1. RbNaCd$_2$P$_2$ (rubidium sodium cadmium phosphide) [P4mm]: r2SCAN+D4 unit cell volume 154.4 Å³, number of formula units Z 1
2. Ba$_2$SrAs$_2$ (barium strontium arsenide) [P$\bar{3}$m1]: LDA unit cell volume 169.6 Å³, number of formula units Z 1
3. CrNbS$_4$ (chromium niobium sulfide) [P$\bar{6}$m2]: rVV10 (remark: doubtful) unit cell volume (6 atoms) 110.4 Å³
4. Ti$_6$PtAs$_2$ (titanium platinum arsenide) [P$\bar{6}$2m]: PET-OMat-S (machine-learned potential) unit cell volume (9 atoms) 148.8 Å³, volume per atom 16.53 Å³
5. Tl$_2$ZnCrF$_7$ (thallium zinc chromium fluoride) [Ima2]: PBE+U unit cell volume 712.8 Å³, number of atoms in the cell 44
6. LaTi$_2$ScO$_6$ (lanthanum titanium scandium oxide) [Cm]: vdW-DF-C09 unit cell volume 238.3 Å³, number of formula units Z 2
7. AgInTe2 [Pna21]: LDA unit cell volume (Z = 4) 522.7 Å³
8. Cs4La3PuO8 [R-3m]: r²SCAN unit cell volume (hexagonal axes) 1002 Å³, number of atoms in the cell 48, volume per atom 20.88 Å³
9. K6CuSi2O8 [P-1]: r²SCAN unit cell volume 288.0 Å³, number of formula units Z 1
10. Fe [I4/mmm]: EAM (force field) (remark: doubtful) unit cell volume 24.48 Å³, number of atoms in the cell 2
11. K16Hg5Te8 [P4/mmm]: r²SCAN unit cell volume 1127 Å³, number of formula units Z 1
12. KYSiSe$_2$S$_2$ [P2$_1$]: r²SCAN unit cell volume (Z = 2) 371.4 Å³